DFT results

1. monoclinic Ba3P4Sn2 (P21/c, #14), H interstitial (H_i), in the growth limit that most favours this defect: r2SCAN+rVV10 with HSE06 band edges defect formation enthalpy with the Fermi energy at midgap 0.69 eV
2. 2H-MoS2 (P63/mmc), Ni on Mo's site, in the growth that favours it most: r2SCAN+rVV10 with HSE06 band edges defect formation enthalpy with the Fermi energy at midgap 2.99 eV
3. triclinic Ba3Nb2O18P4 (P-1, #2), native O interstitial (O_i), in the growth limit that most favours this defect: r2SCAN with HSE06 band edges (remark: further charges may be stable) defect formation enthalpy with the Fermi energy at midgap 1.74 eV
4. orthorhombic CaGa2Se4 (Fddd, #70), vacancy on the Se sublattice (V_Se), Wyckoff site 32h, x = 0.0, y = 0.25, z = 0.66, growth conditions giving the lowest defect formation energy: r2SCAN with HSE06 band edges (remark: further charges may be stable) defect formation enthalpy with the Fermi energy at midgap 2.10 eV
5. Ca3TeO6 (P21/c), interstitial H, in the growth that favours it most: r2SCAN with HSE06 band edges defect formation enthalpy with the Fermi energy at midgap 0.91 eV
6. monoclinic Pt2S6Sn (C2/m, #12), vacancy on the Sn sublattice (V_Sn), in the growth limit that most favours this defect: r2SCAN+rVV10 with HSE06 band edges (remark: further charges may be stable) defect formation enthalpy with the Fermi energy at midgap 2.92 eV
7. monoclinic Ga4O8Ti (C2/m, #12), substitutional Ni on the Ga site (Ni_Ga), 4i, frac. coords. 0.24 0 0.64, growth conditions minimizing the defect's E_form: r2SCAN with HSE06 band edges (remark: further charges may be stable) defect formation enthalpy with the Fermi energy at midgap 0.90 eV
8. monoclinic Rb2ScTbTe4 (P2/m, #10), Sc on the Tb site (Sc_Tb), in the growth limit that most favours this defect: r2SCAN+rVV10 with HSE06 band edges defect formation enthalpy with the Fermi energy at midgap -0.08 eV
9. tetragonal O2Pr2Te (I4/mmm, #139), substitutional F on the Te site (F_Te), in the growth limit that most favours this defect: r2SCAN with HSE06 band edges defect formation enthalpy with the Fermi energy at midgap 0.13 eV
10. hexagonal CdTe (P6422, #181), substitutional Y on the Cd site (Y_Cd), in the growth limit that most favours this defect: r2SCAN+rVV10 with HSE06 band edges defect formation enthalpy with the Fermi energy at midgap 0.49 eV
11. Zn2SnSiN4 (Pmn21), Li on Zn's site, in equilibrium with the phases into which the crystal would decompose: r2SCAN with HSE06 band edges (remark: further charges may be stable) defect formation enthalpy with the Fermi energy at midgap 1.27 eV
12. wolframite-type ScTaO4 (P2/c), Co on Sc's site, in the growth that favours it most: r2SCAN with HSE06 band edges defect formation enthalpy with the Fermi energy at midgap 0.34 eV